Calculated properties

At the r2SCAN + SOC level, Mn2ZrGe4O12 [P4/nbm, no. 125] shows a magnetic anisotropy energy density of 0.076 MJ/m³ and a MCA energy of 0.054 meV per magnetic atom.
According to r2SCAN + SOC, the calcium manganese iridium phosphide CaMnIrP2 [I-4m2, no. 119] has a magnetic anisotropy energy density of 8.36 MJ/m³ and a MCA energy of 4.2 meV per magnetic atom.